r2SCAN+rVV10 gives Ba3PuTe4 (Cmmm) a nearest-neighbour Pu–Te distance of 3.30 Å and a nearest-neighbour Ba–Te distance of 3.43 Å.
r2SCAN+rVV10 gives Cs2PS4 (P21/m, monoclinic) a P 3p PDOS at EF (states/eV/P atom) of 0.007 and a S 3p PDOS at EF (states/eV/S atom) of 0.13.